Computed values

monoclinic C10H18N2O8Zn (No. 14); r2SCAN meta-GGA; r2SCAN gap without the coupling 3.38 eV
tetragonal FrLiMgPo2 (No. 119); r2SCAN meta-GGA; r2SCAN gap without the coupling 2.02 eV
alpha-spodumene (LiAlSi2O6); r2SCAN meta-GGA; r2SCAN gap without the coupling 6.46 eV
monoclinic Y5O4(SeO3)2Br3 (No. 12); r2SCAN meta-GGA; r2SCAN gap without the coupling 4.13 eV
hexagonal SrYSi4N7 (No. 186); r2SCAN meta-GGA; r2SCAN gap without the coupling 3.43 eV
monoclinic C14H10Cu2N6O (No. 7); r2SCAN meta-GGA; r2SCAN gap without the coupling 1.09 eV
triclinic C14H18N4O12Zn (No. 2); r2SCAN meta-GGA; r2SCAN gap without the coupling 2.49 eV
orthorhombic SrCuScTe2S (No. 63); r2SCAN meta-GGA; r2SCAN gap without the coupling 0.56 eV
monoclinic CsK2InO3 (No. 12); r2SCAN meta-GGA; r2SCAN gap without the coupling 2.67 eV
trigonal KBaScF6 (No. 163); r2SCAN meta-GGA; r2SCAN gap without the coupling 7.43 eV
(HNO3)(XeF2) (Pnma); r2SCAN meta-GGA; r2SCAN gap without the coupling 3.29 eV
RbAgZn2Cl6 (C2/c); r2SCAN meta-GGA; r2SCAN gap without the coupling 3.54 eV